Computed values

[r2SCAN0] H2SeCl in P1, at 8 GPa: calculated direct gap E_g,dir = 4.091 eV